## MoB (molybdenum monoboride) (I41/amd)
HSE06 results
cell volume (16 atoms): 162.2 Å³

## CsNaF2 (P4/mmm)
PBEsol results
volume of the conventional unit cell: 86.67 Å³
number of atoms in the cell: 4